{"formula": "Li3Co2Fe2O8", "sg": "C2/m", "xc": "r²SCAN+U", "largest atomic moment [μB]": 3.97, "magnetisation [T]": 0.00, "lead of parallel spins over the best other order [meV per magnetic atom]": -21}
{"formula": "Ba2FeOsO6", "sg": "P-3m1", "xc": "r2SCAN", "largest atomic moment [μB]": 3.84, "magnetisation [T]": 0.17}
{"formula": "MnSn2O6", "sg": "P42/mnm", "xc": "r²SCAN+U", "largest atomic moment [μB]": 2.66, "magnetisation [T]": 0.35, "lead of parallel spins over the best other order [meV per magnetic atom]": 3}
{"formula": "U3ZrN4Te2", "sg": "P4/mmm", "xc": "r2SCAN", "largest atomic moment [μB]": 1.66, "magnetisation [T]": 0.36, "size of the spin polarisation at Fermi level [%]": 100, "lead of parallel spins over the best other order [meV per magnetic atom]": 25}